Simulation summary

[r2SCAN+rVV10] Y4SiSe2 (Cmcm): V/N = 25 Å3/atom
[DFT (r2SCAN)] Ga9La10MgO30 (P-1): V/N = 12 Å3/atom
[hybrid DFT (HSE06)] SrCa2Bi2 (P-3m1): theoretical bandgap = 1.4 eV
[DFT (r2SCAN)] CrIr7 (Fm-3m) (remark: doubtful): G_Hill = 222.5 GPa, Hill-averaged Young's modulus = 549.2 GPa, second-order elastic constant C11 = 580.3 GPa, second-order elastic constant C12 = 226.8 GPa, second-order elastic constant C44 = 259.4 GPa, atomic orbital magnetic moment (most magnetic element) = 0.052 μ_B
[DFT (r2SCAN)] MgZr3Mn2 (P4/mmm): ρλ figure of merit along the worst transport axis = 19.1 ×10⁻¹⁶ Ω m², spin polarisation of the current = 28 %
[r2SCAN+rVV10] Bi2Sr2Zn (Ibam): R at λ = 450 nm = 46 %, R at λ = 550 nm = 43 %, R at λ = 633 nm = 44 %, R at λ = 650 nm = 43 %
[DFT (r2SCAN)] O2PbS2SrZn2 (P3m1): V/N = 19 Å3/atom
[DFT (r2SCAN)] christelite (Cu2Zn3(SO4)2(OH)6·4H2O): compression modulus = 43 GPa
[r2SCAN+rVV10] a-AsSbSe (atomic ratio As:Sb:Se = 10:21:69) (remark: a learned potential made the glass; its conductivities tend to be high): Cahill-Pohl minimum thermal conductivity at room temperature = 0.26 W m⁻¹ K⁻¹, Cahill–Pohl κ_min in the high-temperature limit = 0.26 W m⁻¹ K⁻¹, vL = 2.22 km/s, shear wave speed = 1.16 km/s
[r2SCAN+U] gillespite II (BaFeO10Si4): root-mean-square displacement of silicon atoms along a at 298 K = 0.076 Å, u_rms(Si) along b at 298 K = 0.075 Å, root mean square atomic displacement (Si, ∥ c, 298 K) = 0.088 Å, root-mean-square displacement of oxygen atoms along a at 298 K = 0.116 Å, u_rms(O) along b at 298 K = 0.116 Å, root mean square atomic displacement (O, ∥ c, 298 K) = 0.131 Å
[optB88-vdW] C5Si4Zr (P3m1): theoretical minimum direct energy gap = 1.016 eV
[DFT (r2SCAN)] GaLaSnY (Amm2): 4s orbital population per Ga atom (occupied states) = 1.2, EF-referenced center of mass of the occupied Ga 4s partial DOS = -5.93 eV, 4p orbital population per Ga atom (occupied states) = 2.2, EF-referenced center of mass of the occupied Ga 4p partial DOS = -1.79 eV, 5s orbital population per Sn atom (occupied states) = 1.3, EF-referenced center of mass of the occupied Sn 5s partial DOS = -7.45 eV
[r2SCAN+rVV10 with HSE06 band edges] La(001)/YF3(010) interface: Schottky barrier height for electrons = 2.22 eV
[MACE-MPA-0+D3(BJ) (machine-learned potential)] 1T-HfSe2 (P-3m1): V/N = 24 Å3/atom
[rev-vdW-DF2] Nb2RuTa2 (I4/mmm), Ta-site Sc, sublattice concentration 1/10: N(E) within ~0.4 eV of EF = 0.699 states/eV per atom
[DFT (r2SCAN)] IrO4Sc (P2_1/c): separation of the two highest valence bands in the VBM spin channel = 0.00 eV